Computed values

crystal; space group; method; remark; net magnetic moment [μB per formula unit]
Ir2O3 (iridium oxide); Pm; r²SCAN; the magnetic order is undecided; 0.06